Calculated properties

We ran MACE-MPA-0 (machine-learned potential) on Co3NiCu3Zn intermetallic (P-6m2, no. 187) and found that its volume of the unit cell is 92.69 Å³, its number of formula units Z is 1 and its volume per atom is 11.59 Å³.
We ran PBEsol on TaMoN (P4/nmm) and found that its unit cell volume is 72.84 Å³ and its number of formula units Z is 2.
When the sodium ruthenium iron phosphide NaRuFeP2 (I-4m2, no. 119) is calculated with PBEsol, the cell volume V is 143.4 Å³ and the number of formula units Z is 2.
We ran r2SCAN on the lanthanum nickel germanide La2Ni3Ge (P-6m2, no. 187) and found that its unit cell volume (6 atoms) is 120.7 Å³.
We ran r2SCAN on the rhodium platinum arsenide RhPtAs (Pnma, no. 62) and found that its volume of the conventional unit cell is 186.8 Å³ and its number of atoms in the cell is 12.
When the tin zinc sulfide Sn3Zn2S5 (I4/mmm, no. 139) is calculated with PBE+D3(BJ), the conventional cell volume is 426.4 Å³, the number of formula units Z is 2 and the volume per atom is 21.32 Å³.
We ran PBEsol on the zirconium tin selenide Zr5Sn3Se (P63/mcm, no. 193) and found that its unit-cell volume is 378.1 Å³ and its number of formula units Z is 2.
We ran MACE-MPA-0 (machine-learned potential) on CuAgIn2Se2Te2 (P1, no. 1) and found that its unit cell volume (8 atoms) is 240.6 Å³.
We ran r2SCAN on Zr3NiRhPdAl3 (P-6) and found that its volume of the unit cell is 152.0 Å³ and its number of atoms in the cell is 9.
When CsRhP (P4/nmm) is calculated with PBE, the unit cell volume is 194.2 Å³ and the number of atoms in the cell is 6.
We ran PET-OMAD-S (machine-learned potential) on the tungsten iridium oxide WIrO4 (Cmmm, no. 65) and found that its cell volume (12 atoms) is 131.5 Å³ and its volume per atom is 10.96 Å³.
We ran LDA on the titanium telluride Ti3Te4 (C2/m, no. 12) and found that its unit cell volume is 316.9 Å³, its number of atoms in the cell is 14 and its volume per atom is 22.64 Å³.